Calculated properties

Task: estimate the GGA-PBEsol result for TiHfZn<sub>2</sub>N<sub>4</sub> in P2/m.
Answer: bulk elastic modulus 218 GPa